Computed values

When zincblende mercuric selenide in F-43m is calculated with N12-SX, the cell volume V (Z = 4) is 237.0 Å³ and the volume per atom is 29.63 Å³.

We ran PET-MAD-S 1.6 (machine-learned potential) on In3Sb2 in P-3m1 and found that its cell volume (5 atoms) is 152.3 Å³.